Computed values

formula	space group	case	method	remark	result
AuScY₂ (100)	Imm2	5.4 Å thin film	SCAN+rVV10	doubtful: it includes the strain energy of another functional's geometry	surface energy γ 1.46 J m⁻²
hexagonal titanium aluminum carbide 312 (0001) covered by tetragonal iron distannide (110)	-	-	r2SCAN+rVV10	-	ideal work of separation (W_sep) 3.38 J m⁻²; shortest interatomic distance across the interface 2.70 Å; work function of FeSn₂ minus that of Ti₃AlC₂ -0.325 eV
MnRuSi4	P4/mmm	-	MACE-MPA-0 (machine-learned potential)	-	bulk modulus K 183 GPa
Pd₂RhCa₄	R3̄m	-	r2SCAN meta-GGA	-	real dielectric function ε1(633 nm) -9.2; optical dielectric constant (imaginary part, 633 nm) 13
chalcopyrite AgGaS2	I-42d	-	r2SCAN meta-GGA	-	hole Fröhlich coupling constant 0.86; Fröhlich α for electrons 0.41
SnHgRb₂Se₄ (110)	I4̄2m	-	r2SCAN meta-GGA	-	valence band maximum below the vacuum level 3.63 eV
PdNiV	Imm2	-	r2SCAN meta-GGA	-	V 3d electron count per atom (filled states) 3.9; occupied V 3d band centre relative to EF -2.09 eV; Ni 3d electron count per atom (filled states) 8.8; occupied Ni 3d band centre relative to EF -1.91 eV; Pd 4d electron count per atom (filled states) 9.2; occupied Pd 4d band centre relative to EF -3.89 eV
TaFeO₄ (001)	P2/c	top layer 2 O, then FeTa	r2SCAN+U	-	Δz of surface O (positive away from the slab center) -0.06 Å
BaMnP₂O₈	P3̄	-	r2SCAN+U	-	rms displacement of Ba along c at 298 K 0.097 Å; √⟨u_⊥c²⟩ of Ba at 298 K 0.090 Å; rms displacement of Mn along c at 298 K 0.069 Å; √⟨u_⊥c²⟩ of Mn at 298 K 0.057 Å; rms displacement of P along c at 298 K 0.072 Å; √⟨u_⊥c²⟩ of P at 298 K 0.061 Å
titanium hydride/InAlP₂(001)	-	-	r2SCAN meta-GGA	-	interface energy E_int 0.57 J m⁻²
SnAgLaSr	F4̄3m	-	DFT (PBEsol)	-	formation energy per atom -0.53 eV/atom
Y8Si3PTe4	R-3m	-	r2SCAN+rVV10	-	real dielectric function ε1(633 nm) 6.4; optical dielectric constant (imaginary part, 633 nm) 11
HgP₂	Pna2₁	-	r2SCAN meta-GGA	-	na 3.422; refractive index for light polarized along the b axis 3.429; refractive index for light polarized along the c axis 3.390
ZnPt₅Sc₂	Pbam	-	HSEsol	-	theoretical band gap Eg 0.00 eV
Mg₂Ca₁₀Ba	Fmmm	-	r2SCAN meta-GGA	-	Ba 5p electron count per atom (filled states) 6.0; occupied Ba 5p band centre relative to EF -14.65 eV
ZrZn3	P63/mmc	(0001) surface	r2SCAN meta-GGA	-	surface energy γ 1.55 J m⁻²